{"compound": "wurtzite MgTe", "space_group": "P63mc", "method": "the RPA on a second structure type (on r2SCAN's orbitals)", "RPA total energy of the NaCl-type polymorph relative to this structure [meV/atom]": 50}